DFT results

At the SOGGA level, a neutral vacancy on the Si sublattice (5-fold site) in La2Ir4CuSi3 [P-4m2, No. 115] (30-atom cell, from the pure elements) (remark: doubtful: it includes the strain energy of another functional's geometry) shows a formation enthalpy of 4.38 eV. According to r2SCAN, MgTi5Pd6 [Immm, No. 71] has a titanium 3d density of states at the Fermi energy per eV per titanium atom of 1.25 and a palladium 4d density of states at the Fermi energy per eV per palladium atom of 0.28. At the r2SCAN level, Ru2FeSn [Fm-3m, No. 225] shows a ⟨V_Bader⟩(Ru) of 16.9 Å³, a ⟨V_Bader⟩(Fe) of 10.7 Å³ and a ⟨V_Bader⟩(Sn) of 14.7 Å³. According to HSE06, PtNiGe2Si2 [R-3m, No. 166] (+2.4% uniaxial strain along [0001]) has a volume of 15.7 Å³/atom.